Calculated properties

SrAl<sub>2</sub>O<sub>4</sub> in P2<sub>1</sub>/m, no. 11; AM05; unit cell volume (14 atoms): 157.0 Å³; volume per atom: 11.22 Å³
Mn<sub>2</sub>TiTcO<sub>6</sub> in R3, no. 146; r2SCAN+U; unit cell volume (hexagonal axes): 332.7 Å³; number of atoms in the cell: 30
Rb<sub>2</sub>MoCl<sub>4</sub>Br<sub>2</sub> in I4/mmm, no. 139; DFT (LDA); unit cell volume: 464.0 Å³; number of formula units Z: 2
AlInB<sub>3</sub>N<sub>5</sub> in Cm, no. 8; PET-OMAD-S (machine-learned potential); unit cell volume: 163.8 Å³; number of atoms in the cell: 20
CaNiS2 in Cmcm; DFT (r2SCAN); unit cell volume (Z = 4): 317.2 Å³
B20 TcSi; DFT (r2SCAN); unit cell volume (Z = 4): 106.8 Å³
Nb<sub>2</sub>VO<sub>6</sub> in C2/m, no. 12; SevenNet-l3i5 (machine-learned potential); unit cell volume: 236.8 Å³; number of atoms in the cell: 18
BaHfSiCl in R3m, no. 160; PET-MAD-S 1.6 (machine-learned potential); unit cell volume (hexagonal axes): 319.6 Å³; number of formula units Z: 3
Sr<sub>2</sub>CuZn<sub>3</sub>Sn<sub>4</sub> in P-4m2, no. 115; DFT (r2SCAN); unit cell volume: 237.7 Å³; number of formula units Z: 1
ZrCd<sub>6</sub> in Fm-3m, no. 225; hybrid DFT (HSE06); unit cell volume (28 atoms): 683.5 Å³; volume per atom: 24.41 Å³
HgZn<sub>3</sub>SeTe<sub>2</sub>S in Pm, no. 6; DFT (LDA); unit cell volume: 199.3 Å³; number of formula units Z: 1; volume per atom: 24.92 Å³
TaNb<sub>3</sub>AsSb<sub>3</sub> in Pmm2, no. 25; DFT (r2SCAN); unit cell volume (8 atoms): 162.9 Å³